First-principles data

Cu$_{3}$CoS$_{4}$ (I$\bar{4}$2m) / r2SCAN / C$_{11}$: 106 GPa / C$_{12}$: 78.5 GPa / C$_{13}$: 78.5 GPa / C$_{33}$: 105 GPa / C$_{44}$: 29.8 GPa / C$_{66}$: 30.1 GPa